Q: What does r2SCAN+rVV10 give for TlAg₂AsSe₄ (I4̄2m)?
A: The total magnetic moment per formula unit is 0.00 Bohr magnetons.